Calculated properties

## calcium copper tantalum nitride (Ca2CuTa3N6) (space group R-3m, no. 166)
r2SCAN+rVV10 results
volume of the unit cell (hexagonal axes, 36 atoms): 434.2 Å³

## ordered CdTe0.25S0.75 (space group P-43m, no. 215)
HSE06+D3 results
cell volume V (8 atoms): 212.5 Å³

## Dy2MgS4 (space group I-42d)
r²SCAN results
unit cell volume: 571.5 Å³
number of formula units Z: 4
volume per atom: 20.41 Å³

## lutetium tin carbide (Lu3SnC) (space group Pm-3m, no. 221)
r²SCAN results
cell volume V (5 atoms): 105.6 Å³